Compound & Symmetry & Theory & Result \\
\hline
Co$_{2}$O$_{3}$ & C2/m & r2SCAN+U & volume of the unit cell (Z = 4) 194.6 Å³; volume per atom 9.730 Å³ \\
USbSe$_{4}$ & P2$_{1}$/m & r2SCAN+rVV10 & volume of the unit cell (12 atoms) 315.2 Å³; volume per atom 26.27 Å³ \\
ScAl$_{2}$B$_{3}$N$_{6}$ & P31m & PBEsol & volume of the unit cell 105.5 Å³; number of atoms in the cell 12; volume per atom 8.789 Å³ \\
Y$_{2}$Si$_{2}$O$_{7}$ & P4$_{3}$2$_{1}$2 & PBEsol & volume of the unit cell 531.5 Å³; number of formula units Z 4 \\